compound, symmetry, system, method, remark, result
orthorhombic LaMn2B6, Immm, nonmagnetic calculation, r²SCAN, -, formation energy per atom -0.43 eV atom⁻¹
tetragonal NiAlGe2, I4/mmm, -, r²SCAN, -, magnetization M 0.00 μ_B/atom
orthorhombic InSbS3(001) on high-temperature BaGeO3(001), -, -, r2SCAN+rVV10 with HSE06 band edges, -, valence band offset ΔE_v (positive if lower in BaGeO3) 1.46 eV; conduction band offset ΔE_c (positive if lower in BaGeO3) -1.90 eV
monoclinic Tl3NdY2Se6, C2/m, -, r2SCAN+rVV10 shifted to the HSE06 gap, 4f levels left out, calculated energy difference ΔE (absorption onset minus band gap) 1.05 eV; direct absorption onset at α = 10 μm⁻¹ 3.45 eV; α_dir(589 nm) 0.00 per μm; ideal solar cell efficiency for a 0.5 μm thick absorber with direct absorption only 4.5 %
WNiRhPt3, Cmcm, -, r²SCAN, -, average net Bader charge per W atom 1.12 e; average net Bader charge per Ni atom 0.40 e; average net Bader charge per Rh atom -0.26 e; average net Bader charge per Pt atom -0.42 e
monoclinic Pt6Ge5, P2_1/m, -, r²SCAN, -, 5d-projected local density of states at the Fermi level per eV per platinum atom 0.13; 4s-projected local density of states at the Fermi level per eV per germanium atom 0.038; 4p-projected local density of states at the Fermi level per eV per germanium atom 0.17
ZrNb3O6, R-3, "(21-34) surface, ending in Zr0.5Nb0.5O2 (out of ZrNb3O6) over Zr0.5Nb2.5O4 (out of ZrNb3O6) and ZrNb3O6", r²SCAN, -, direction-averaged surface stress (tensile positive) -0.2 N/m
hexagonal Gd(BF4)3, P6_3/m, -, r²SCAN, -, energy separation to the next valence band of the same spin 0.00 eV; magnitude of the VBM offset between spin channels 0.02 eV
trigonal Ga2V3S6, P-3m1, -, HSE06, -, calculated energy band gap 1.35 eV
LuScPdB3C3Bi, R3, -, r²SCAN, -, formation energy per atom -0.46 eV atom⁻¹
wurtzite zinc monoxide, P6_3mc, (Li_Zn–Si_Zn) defect complex, PBE0, Li_Zn probably holds its hole too weakly here, binding energy for (Li_Zn–Si_Zn)^{•} formed from Li_Zn′ + Si_Zn^{••} (positive = bound) 1.10 eV
CaMnP2O7, P21/c, -, HSE06, -, calculated energy band gap 5.72 eV
amorphous Zr53Ba47 oxynitride with 30% N, -, -, r2SCAN+rVV10, a learned potential made the glass, Cahill-Watson-Pohl minimum thermal conductivity at T = 300 K 0.67 W/(m K); high-temperature limit of the Cahill-Pohl minimum thermal conductivity 0.72 W/(m K); longitudinal wave velocity 4.36 km/s; shear-wave velocity V_S 2.22 km/s
Sc2Cr3Si4, P41212, "(001) surface, ending in half a plane of Cr over Sc", r²SCAN, -, vacuum work function 3.76 eV
tetragonal MgBeGe2As4, I-4, -, PET-OMAD-S (machine-learned potential), -, frequency of the lowest Γ-point optical mode (negative values denote imaginary frequencies) 73.24 cm^-1
orthorhombic BaGa2O4 (barium gallate), Ama2, -, r²SCAN, -, maximum polar-mode LO frequency ω_LO 812 cm^-1
orthorhombic KAuS5, Ibam, -, r2SCAN + SOC, -, valence-band spin-splitting energy 0.00 meV; spin-splitting parameter α of the valence band 0.00 eV Å; magnitude of the conduction-band spin splitting 0.00 meV; spin-splitting coefficient α for conduction electrons 0.00 eV Å
monoclinic IrPdIn, C2/m, -, GGA-PBEsol, -, frequency of the lowest Γ-point optical mode (negative values denote imaginary frequencies) 58.71 cm^-1; λ_ep 0.361; electron MFP at 300 K 4.768 nm
C10H4F2O2S, Pnma, -, r2SCAN+rVV10 shifted to the HSE06 gap, -, direct absorption onset at α = 1 μm⁻¹ 4.60 eV; calculated energy difference ΔE (absorption onset minus band gap) 0.27 eV; direct absorption onset at α = 10 μm⁻¹ 4.63 eV; α_dir(589 nm) 0.00 per μm; ideal solar cell efficiency for a 0.5 μm thick absorber with direct absorption only 0.0 %
Tm(OH)2Cl, P21/m, at 300 K, r2SCAN+rVV10, -, phononic part of the thermal conductivity 5.5 W/(m K); isotopically pure κ_ph 5.6 W/(m K); lattice thermal conductivity at a grain size of 100 nm 3.9 W/(m K); thermal diffusivity due to phonons 2.3 mm²/s; isochoric volumetric heat capacity 2.43 MJ/(m³ K)
rhombohedral Co3Al4, R-3m, (11-20)-oriented surface, r²SCAN, -, E_surf 1.98 J m-2
monoclinic Na2TiF5, P2_1/c, -, r2SCAN+U, -, depth of the opposite-spin VBM below the overall VBM 4.24 eV; energy of the other spin channel's band edge above the conduction band minimum 0.63 eV
Ti0.875Ir0.125O2, Pbca, random mixed crystal, r²SCAN, -, mean absolute spin magnetic moment within Ir atomic spheres 0.42 Bohr magnetons
orthorhombic La4FeO8, Cmmm, -, r2SCAN+U, -, mean Bader basin volume V_Bader of La 17.7 Å^3; mean Bader basin volume V_Bader of Fe 6.7 Å^3; mean Bader basin volume V_Bader of O 13.1 Å^3
orthorhombic LiAgCo2F8, Cmmm, -, HSE06, -, calculated energy band gap 0.90 eV
rhombohedral AlTc3O12, R3c, -, r²SCAN, -, formation energy per atom -1.73 eV atom⁻¹
rhombohedral SnAs3, R-3m, -, r²SCAN, -, number of electrons in occupied 4p states per As atom 3.3; occupied As 4p band center relative to the Fermi level -3.68 eV
CuAu-I ordered InGaAs2, P-4m2, "Mg on In's site, in the growth that favours it most", r2SCAN+rVV10 with HSE06 band edges, -, formation energy at the VBM for charge state 0 0.77 eV; formation energy at the VBM for charge state -1 0.79 eV
orthorhombic diantimony triselenide, Pnma, "Mg_Sb center, Wyckoff 4c, x = 0.03, y = 0.25, z = 0.17, in the chemical potential limit that most favors the defect", r2SCAN+rVV10 with HSE06 band edges, -, midgap formation energy 0.42 eV
monoclinic CsKCuBr4, P2_1/m, -, r2SCAN+U+rVV10, -, zz component of the Cs electric-field-gradient tensor in its principal axis system -1.23 ×10²¹ V/m²; quadrupole asymmetry parameter for cesium 0.82; Cs quadrupolar coupling constant C_Q (absolute value) 0.102 MHz; frequency of the uppermost Cs NQR line 0.020 MHz; zz component of the K electric-field-gradient tensor in its principal axis system 1.23 ×10²¹ V/m²; quadrupole asymmetry parameter for potassium 0.17
orthorhombic Ag2ZnSnS2Te2, Aem2, -, r²SCAN, doubtful: it includes the strain energy of another functional's geometry, relative energy E_rel (reference: Fmm2 ordering) 51.16 meV per atom
CaTe3O8, C2/c, at 600 K, r²SCAN, -, upper cut-off frequency enclosing 50% of the integrated spectral thermal conductivity κ(ω) for 100 nm grains 63 cm^-1; upper cut-off frequency enclosing 90% of the integrated spectral thermal conductivity κ(ω) for 100 nm grains 281 cm^-1